Calculated properties

triclinic ReAcO4F2 (P1, No. 1) by r2SCAN shifted to the HSE06 gap → refractive index n at 15° from [010] (λ = 589 nm) 1.79, index of refraction at 589 nm along a principal axis tilted 29° from a 1.82, refractive index at 589 nm at 40° to the c axis 1.83
Th2Ge (I4/mcm) by r2SCAN+rVV10 → formation enthalpy -0.64 eV per atom
orthorhombic ScAsTe (Pnma, No. 62) by r²SCAN → shear modulus μ 47 GPa, Young's modulus E 117 GPa
rhombohedral Zn2Cd5S6Se (R3m, No. 160), neutral Cd vacancy (site 2 of 5), supercell of 42 atoms by r2SCAN+rVV10 (remark: doubtful: the moment doesn't fit the electron count, so bands are partly filled on this k-mesh) → net magnetic moment of the simulation cell (spin only) 1.244 μB, maximum local spin moment 0.238 μB
tetragonal AlGa2In3As6 (P-4m2, No. 115) by r²SCAN (remark: without LO-TO splitting) → highest Γ-point phonon frequency 363 1/cm
Zr3Cu4Al2 (C2/m) by r²SCAN → product of resistivity and electron mean free path along the least favourable axis 24.5 ×10⁻¹⁶ Ω m²
tetragonal RhZr3 (I-42m, No. 121) by r²SCAN → Drude plasma energy ħΩ_p 1.88 eV, RMS Fermi velocity 1.59 ×10⁵ m/s, ρ0λ product 24.1 ×10⁻¹⁶ Ω m², lowest plasma frequency ωp 1.78 eV, highest plasma frequency ωp in any direction 2.06 eV, figure of merit ρλ along the optimal transport axis 19.7 ×10⁻¹⁶ Ω m²
ZnB4O7 (Cmcm) by r²SCAN → mean vibrational wavenumber of the Zn sublattice 188 1/cm, mean vibrational wavenumber of the B sublattice 842 1/cm, mean vibrational wavenumber of the O sublattice 617 1/cm